First-principles data

We ran PET-OMat-S (machine-learned potential) on CsCuLuO3 (Imm2) and found that its cell volume V (Z = 2) is 193.5 Å³.

When As2Ba3P (P-62m) is calculated with PET-OMat-S+D3(BJ) (machine-learned potential), the unit cell volume (Z = 2) is 413.2 Å³.

When La3MgO (Pm-3m) is calculated with r2SCAN, the cell volume (5 atoms) is 134.3 Å³ and the volume per atom is 26.87 Å³.

When CrMn3Sb4 (P2/m) is calculated with r2SCAN, the unit cell volume (8 atoms) is 173.9 Å³.